Simulation summary

cubic Cs2RbRhCl6 (Fm-3m) by revTPSS (remark: doubtful: it includes the strain energy of another functional's geometry) → formation energy from the elements -1.5 eV/atom
orthorhombic Sc9Te2 (Cmc2_1) by r²SCAN → Sc 3d partial density of states at the Fermi level per eV per Sc atom 0.74, Te 5s partial density of states at the Fermi level per eV per Te atom 0.005, Te 5p partial density of states at the Fermi level per eV per Te atom 0.048
rhombohedral Ti5Si2C3 (R-3m) by r²SCAN → bulk modulus 185 GPa
tetragonal Ti2Ag5 (I4/mmm), +1.5% axial strain in the [100] direction by AM05 → DOS near E_F (about ±0.2 eV) 0.423 states/eV per atom
a-Al50N50, Co interstitial defect, site-averaged by r²SCAN (remark: the same calculation in HSE06 failed its lab check in oxides; a learned potential made the glass) → transition level ε(2+/3+) measured from the VBM -0.44 eV, transition level ε(+/2+) measured from the VBM 0.49 eV, transition level ε(0/+) measured from the VBM 2.01 eV
orthorhombic ordered Cd0.75Zn0.25O (Pmn2_1), P substituting for O (site 2 of 3), 1-in-16 replacement by MS-PBEl → total spin moment per cell 1.073 μB, maximum spin magnetic moment on a single atom 0.275 μB
monoclinic C8H12CuN4O6V2 (P2_1/c) by HSE06 → largest sphere-integrated Cu moment magnitude 0.73 μB
tetragonal SrLaGaO4 (I4mm), Ga vacancy by HSE06 → transition level ε(3-/-) measured from the VBM 1.59 eV, transition level ε(3-/-) measured down from the CBM 3.19 eV
film of Si3Ge(112) (P-4m2) [diamond structure (110)] on ZnSnP2(110) (I-42d), coincidence cell 3 by HSE06 (remark: not checked against measurements) → barrier height for holes going from the film to the substrate 0.32 eV, barrier height for electrons going from the substrate to the film -0.56 eV
orthorhombic PtSbSe (010) (Pmn2_1), 5.2-Å-thick slab by r2SCAN+SOC (remark: doubtful) → DOS near E_F (about ±0.2 eV) 0.500 states/eV per atom
hexagonal BaAgAs (P6_3/mmc), self-trapped hole (STH) by r2SCAN+rVV10 (remark: no self-trapped carrier was found) → self-trapping energy 0.00 eV
tetragonal TiV2 (001) (I4/mmm) by PBEsol → surface energy per unit area 2.1 J m-2
orthorhombic ordered Mg0.5Zn0.5Se (Pna2_1) by r2SCAN+rVV10 → averaged Mg self-IFC 100 N/m, averaged Zn self-IFC 99 N/m, averaged Se self-IFC 127 N/m
monoclinic SrGa2P2 (P2/m) by r²SCAN → bulk modulus 64 GPa
tetragonal ScHfFeRu (P4mm) by r²SCAN → theoretical band gap 0.0 eV
rhombohedral Cs2Pd2Au (R-3m) by r2SCAN+rVV10 → cesium electric field gradient (V_zz) -5.47 ×10²¹ V/m², EFG asymmetry parameter η at the Cs site 0.00, unsigned quadrupole coupling constant (QCC) of Cs 0.454 MHz, maximum cesium nuclear quadrupole resonance (NQR) frequency 0.097 MHz, palladium electric field gradient (V_zz) 7.60 ×10²¹ V/m², EFG asymmetry parameter η at the Pd site 0.00
monoclinic MoO2Br2 (Cc) by r2SCAN+rVV10 → bulk modulus 29 GPa
orthorhombic Ge2ON2 (Cmc2_1), calculated at 300 K by r²SCAN → lattice thermal conductivity along the a axis 32 W/m·K, lattice thermal conductivity κ_l in the b direction 46 W/m·K, lattice part of the thermal conductivity along c 50 W/m·K
La6As2TeSe3 (C2/m) by r2SCAN+rVV10 → Se 4p partial density of states at the Fermi level per eV per Se atom 0.054
monoclinic SrAg2CrF8 (P2/m) by r2SCAN+U → degree of transport spin polarisation 100 %
diamond (C), substitutional Sn atom paired with a substitutional O atom by HSE06 → transition level ε(+/2+) measured from the VBM 0.04 eV, transition level ε(+/2+) measured down from the CBM 5.26 eV, transition level ε(0/+) measured from the VBM 1.57 eV, transition level ε(0/+) measured down from the CBM 3.73 eV, transition level ε(-/0) measured from the VBM 3.45 eV, transition level ε(-/0) measured down from the CBM 1.85 eV
TmTaO4 (P2/c), at 600 K by r²SCAN → lattice heat conductivity 3.2 W/m·K, phonon thermal conductivity of the isotopically pure crystal 3.2 W/m·K, lattice thermal conductivity κ_L for 100 nm grains 2.7 W/m·K, lattice component of thermal diffusivity 1.0 mm²/s, isochoric volumetric heat capacity 3.22 MJ/(m³ K), anharmonic linewidth/frequency (heat-capacity-weighted, %) 4.6
tetragonal Ni6AlSb (P4/mmm) by HSE06 → largest sphere-integrated Ni moment magnitude 0.84 μB
RhTaO4 (I41md) by HSE06 → theoretical minimum direct band gap 2.766 eV